SG4 run on tetragonal AgLiO₄Sr₂ [P4/mmm, no. 123] finished: cell volume V (8 atoms) = 109.5 Å³
DFT-r2SCAN run on orthorhombic aluminium oxyfluoride [Pmmn, no. 59] finished: conventional cell volume (6 atoms) = 60.60 Å³, volume per atom = 10.10 Å³
SevenNet-l3i5 (machine-learned potential) run on trigonal ordered HgMn₂Se₂.₅Te₀.₅ [P3m1, no. 156] finished: unit cell volume (12 atoms) = 342.0 Å³
DFT-r2SCAN run on tetragonal Ni₉Sb₂V [P4/mmm, no. 123] finished: cell volume = 144.5 Å³, number of atoms in the cell = 12
DFT-PBEsol run on orthorhombic Al₂N₃Sc [Imm2, no. 44] finished: cell volume = 139.6 Å³, number of formula units Z = 2
DFT-r2SCAN run on orthorhombic Nb₄PTi₅ [Cmcm, no. 63] finished: unit cell volume (40 atoms) = 676.0 Å³
DFT-PBE run on cubic calcium fluoride [Fm3̄m, no. 225] finished: volume of the conventional unit cell (12 atoms) = 166.6 Å³, volume per atom = 13.88 Å³
DFT-PBE run on FeSi-type rhodium silicide finished: unit cell volume = 105.1 Å³, number of formula units Z = 4
DFT (LDA) run on rocksalt gallium(III) nitride finished: unit cell volume (Z = 4) = 74.28 Å³, volume per atom = 9.284 Å³
DFT-r2SCAN run on cubic SbTi₃ [Pm3̄m, no. 221] finished: unit cell volume (Z = 1) = 71.00 Å³
r²SCAN+U+rVV10 run on monoclinic Al₂Cl₈Ti [P2₁/c, no. 14] finished: cell volume (Z = 2) = 568.0 Å³
DFT-r2SCAN run on rhombohedral Al₈La₇O₂₄Th [R32, no. 155] finished: cell volume V (hexagonal axes) = 1304 Å³, number of atoms in the cell = 120
LAK run on La2NiCuGe2 [P-6m2] finished: cell volume = 136.1 Å³, number of formula units Z = 1
DFT-PBEsol run on rhombohedral Cd₂SSe [R3m, no. 160] finished: volume of the conventional unit cell (hexagonal axes) = 317.7 Å³, number of formula units Z = 3
r²SCAN+U run on trigonal Ni₃O₅Ti [P3, no. 143] finished: volume of the unit cell = 263.5 Å³, number of formula units Z = 3
DFT-HSE06 run on trigonal Bi₁₆CaO₄₈Sr₇ [P3̄1m, no. 162] finished: volume of the conventional unit cell = 1136 Å³, number of formula units Z = 1
DFT-PBE run on orthorhombic tin [Cmce, no. 64] finished: cell volume = 447.5 Å³, number of atoms in the cell = 16
DFT-r2SCAN run on orthorhombic Al₆CuNi₃ [Amm2, no. 38] finished: volume of the conventional unit cell (20 atoms) = 254.3 Å³
DFT-PBEsol run on tetragonal AgAu₂W [P4/mmm, no. 123] finished: unit cell volume = 65.49 Å³, number of atoms in the cell = 4, volume per atom = 16.37 Å³
r²SCAN+rVV10 run on RbY2Te3 [P63/mmc] finished: volume of the unit cell (12 atoms) = 412.2 Å³
r²SCAN+D3(BJ) run on Fr2KLaI6 [Fm-3m] finished: conventional cell volume = 2123 Å³, number of atoms in the cell = 40
DFT-r2SCAN run on tetragonal Ba₂LuO₄ [I4/mmm, no. 139] finished: unit cell volume = 245.1 Å³, number of formula units Z = 2, volume per atom = 17.51 Å³
r²SCAN+rVV10 run on triclinic Ge₃Se₄ [P1̄, no. 2] finished: unit cell volume = 355.9 Å³, number of formula units Z = 2
DFT-r2SCAN run on trigonal Al₂Au₃Ca₂Pd [P3m1, no. 156] finished: unit cell volume = 164.4 Å³, number of formula units Z = 1, volume per atom = 20.55 Å³
HSEsol run on tetragonal CeC2 [I4/mmm] finished: unit cell volume = 94.44 Å³, number of formula units Z = 2
PBE+D3(BJ) run on hexagonal AlB₃N₄ [P6̄m2, no. 187] finished: volume of the unit cell = 85.26 Å³, number of formula units Z = 1
DFT-PBEsol run on SnGe3Si12 [R3m] finished: unit cell volume (hexagonal axes, 48 atoms) = 1021 Å³, volume per atom = 21.27 Å³
PET-OMat-S (machine-learned potential) run on hexagonal AlPtZn₂ [P6₃/mmc, no. 194] finished: conventional cell volume (Z = 2) = 127.2 Å³
r²SCAN+rVV10 run on monoclinic In₁₅P₈RuSb₈ [C2, no. 5] finished: volume of the unit cell (64 atoms) = 1862 Å³, volume per atom = 29.09 Å³
DFT-r2SCAN run on monoclinic FeGe₃Mn₃ [Cm, no. 8] finished: unit-cell volume (Z = 4) = 430.6 Å³, volume per atom = 15.38 Å³
DFT-r2SCAN run on orthorhombic B₄Mo₃ [Immm, no. 71] finished: cell volume (14 atoms) = 134.4 Å³, volume per atom = 9.600 Å³
DFT-PBE run on CsRb3Cl2Br2 [I4/mmm] finished: unit-cell volume (16 atoms) = 675.9 Å³